| Compound | Symmetry | Method | Remark | Alloy formation enthalpy from the P2/m parent compounds LaIn2BiTe4 and LaIn2BiS4 [meV/atom] |
|---|---|---|---|---|
| LaIn2BiTe2S2 | P2/m | r2SCAN | doubtful: the cell and its end members may not have kept one structure | 23.88 |